PBEsol predicts that monoclinic Hg2InSe in C2/m has a cell volume (Z = 4) of 437.6 Å³ and a volume per atom of 27.35 Å³.
r2SCAN-L predicts that trigonal NiPtSb2 in P-3m1 has a cell volume (Z = 1) of 77.15 Å³ and a volume per atom of 19.29 Å³.